Computed values

Compound, Symmetry, Functional, Result
tetragonal Ba2MnZn2As2O2, #139, DFT (r2SCAN), one-dimensional r.m.s. amplitude of vibration of barium atoms at 298 K 0.091 Å; one-dimensional r.m.s. amplitude of vibration of manganese atoms at 298 K 0.104 Å; one-dimensional r.m.s. amplitude of vibration of zinc atoms at 298 K 0.105 Å; one-dimensional r.m.s. amplitude of vibration of arsenic atoms at 298 K 0.090 Å; one-dimensional r.m.s. amplitude of vibration of oxygen atoms at 298 K 0.100 Å
PbCu(SO4)(OH)2, P21/m, r2SCAN+rVV10, one-dimensional r.m.s. amplitude of vibration of lead atoms at 298 K 0.128 Å; one-dimensional r.m.s. amplitude of vibration of copper atoms at 298 K 0.099 Å; one-dimensional r.m.s. amplitude of vibration of hydrogen atoms at 298 K 0.154 Å; one-dimensional r.m.s. amplitude of vibration of sulfur atoms at 298 K 0.099 Å; one-dimensional r.m.s. amplitude of vibration of oxygen atoms at 298 K 0.124 Å